First-principles data

BaGa2Si2O8 [C2/c], Mg on Ga's site, site 8f at 0.13 0.43 0.89
functional: HSE06
remark: further charges may be stable
(1-/0) thermodynamic transition level above the valence band edge: 1.07 eV
(1-/0) thermodynamic transition level below the conduction band edge: 4.93 eV